PrMg5 [P6/mmm] was studied in r2SCAN, where its coherence length without defects in r2SCAN equals 708 nm, its London penetration depth without defects in r2SCAN equals 57 nm, its product of λ and the phonons' mean square energy in r2SCAN equals 132 meV² and its logarithmic mean energy of the phonons that couple in r2SCAN equals 12.0 meV.